DFT results

[perturbation theory (r2SCAN)] ZnBe4S5 (P21): ε∞ (AMSET input) = 5.1
[mBJ] LuScB2O6 (R-3), calcium atom occupying a lutetium lattice site, on 1 of 4 sublattice sites: total spin moment per cell = 1 Bohr magnetons, maximum site-projected spin moment = 0.091 Bohr magnetons